r2SCAN+rVV10 predicts that the (100) surface of Sr2ZnBiN in P21/m (ending in N over 2 Sr) has a surface energy γ of 0.72 J m⁻².